(110) silver(II) fluoride surface in Pbcn, orthorhombic by the study of adsorption in HSE06 (starting from r²SCAN+rVV10's structures) → adsorption energy of CO by HSE06 -0.08 eV